First-principles data

- amorphous hafnium-silicon-nitrogen-oxygen (18.2 at.% Hf, 18.2 at.% Si, 18.2 at.% N and 45.5 at.% O), nickel on the silicon site (NiSi), mean over sites: HSE06 (remark: this method failed its lab check in oxides; a learned potential made the glass; only 2 of 6 sites gave a value) effective correlation energy U (charge -1) 0.95 eV
- amorphous niobium-oxygen (28.6 at.% Nb and 71.4 at.% O), ruthenium on the niobium site (RuNb), mean over sites: HSE06 (remark: this method failed its lab check; a learned potential made the glass) effective correlation energy U (charge 0) 0.76 eV, effective correlation energy U (charge -1) 0.56 eV, effective correlation energy U (charge -2) 0.55 eV